Calculations on Hf3TiN2 (Amm2) with r2SCAN yield a longest Ti bond length in the first coordination shell of 2.121 Å.